Computed values

| Compound | Symmetry | Method | Result | measured |
|---|---|---|---|---|
| KFeC2O6 | R-3 | r2SCAN+U shifted to the HSE06 gap | refractive index for 589 nm light polarised normal to the c axis 1.87; index of refraction for c-polarized light (589 nm) 1.61 | - |
| C28H32MnN10O8 | P-1 | r2SCAN+rVV10 shifted to the HSE06 gap | principal index of refraction at λ = 589 nm with vibration direction 39° from c 1.64; refractive index at 589 nm in a direction 53° from the a axis 1.68; n (λ = 589 nm, E at 34° to b) 1.77 | - |
| LaSb3S6 | P2_1/m | r2SCAN+rVV10 shifted to the HSE06 gap | refractive index at 589 nm in a direction 34° from the a axis 3.10; nb(589 nm) 3.56; principal index of refraction at λ = 589 nm with vibration direction 44° from c 3.61 | - |
| UO10H2S2 | P2_1/c | r2SCAN shifted to the HSE06 gap | refractive index at 589 nm nearly normal to the ab plane 1.60; nb(589 nm) 1.64; refractive index at 589 nm in a direction 3° from the a axis 1.66 | - |
| C8H11BO4 | P-1 | r2SCAN+rVV10 shifted to the HSE06 gap | n (λ = 589 nm, E at 36° to b) 1.50; principal index of refraction at λ = 589 nm with vibration direction 38° from c 1.81; refractive index at 589 nm in a direction 35° from the a axis 1.93 | - |
| RbHIF7 | P-1 | r2SCAN shifted to the HSE06 gap+SOC | principal index of refraction at λ = 589 nm with vibration direction 57° from c 1.53; refractive index at 589 nm in a direction 35° from the a axis 1.58; n (λ = 589 nm, E at 20° to b) 1.61 | - |
| InRhI6 | C2 | r2SCAN shifted to the HSE06 gap+SOC | principal index of refraction at λ = 589 nm with vibration direction 30° from c 3.00; refractive index at 589 nm in a direction 11° from the a axis 3.20; nb(589 nm) 3.21 | - |
| wadeite (ZrK2Si3O9) | - | r2SCAN shifted to the HSE06 gap | refractive index for 589 nm light polarised normal to the c axis 1.63; index of refraction for c-polarized light (589 nm) 1.66 | refractive index 1.624 (wadeite, at 589 nm, in the basal plane), refractive index 1.655 (wadeite, at 589 nm, along c) |
| TlMnFe2Cl8 | P1 | r2SCAN+U+rVV10 shifted to the HSE06 gap | principal index of refraction at λ = 589 nm with vibration direction 41° from c 1.99; refractive index at 589 nm in a direction 51° from the a axis 1.99; n (λ = 589 nm, E at 39° to b) 2.01 | - |
| GaNaRb2O3 | C2/m | r2SCAN shifted to the HSE06 gap | refractive index at 589 nm in a direction 19° from the a axis 1.70; nb(589 nm) 1.73; principal index of refraction at λ = 589 nm with vibration direction 36° from c 1.73 | - |
| CaBrCl | P3m1 | r2SCAN+rVV10 shifted to the HSE06 gap | refractive index for 589 nm light polarised normal to the c axis 1.77; index of refraction for c-polarized light (589 nm) 1.73 | - |
| UK2CsF8 | I4/mmm | r2SCAN+U shifted to the HSE06 gap | refractive index for 589 nm light polarised normal to the c axis 1.52; index of refraction for c-polarized light (589 nm) 1.53 | - |
| SnTl2Br6 | I4/m | r2SCAN+rVV10 shifted to the HSE06 gap | refractive index for 589 nm light polarised normal to the c axis 2.26; index of refraction for c-polarized light (589 nm) 2.25 | - |
| ScDyO2Se | P2_1/m | r2SCAN shifted to the HSE06 gap | refractive index nearly perpendicular to (100) at a wavelength of 589 nm 2.31; nb(589 nm) 2.35; principal index of refraction at λ = 589 nm with vibration direction 4° from c 2.48 | - |
| NpRb3F8 | I4/mmm | r2SCAN shifted to the HSE06 gap | refractive index for 589 nm light polarised normal to the c axis 1.51; index of refraction for c-polarized light (589 nm) 1.50 | - |
| IrBrCl2 | C2/m | r2SCAN+rVV10 shifted to the HSE06 gap | principal index of refraction at λ = 589 nm with vibration direction 3° from c 2.21; refractive index nearly perpendicular to (100) at a wavelength of 589 nm 2.41; nb(589 nm) 2.48 | - |